First-principles data

Calculations on the point defect H_i in cadmium zinc selenide CdZn4Se5 (space group I-4m2, #119) with DD-RSH-CAM yield a transition level above valence band (+1/-1) of 2.08 eV and a transition level below conduction band (+1/-1) of 0.62 eV.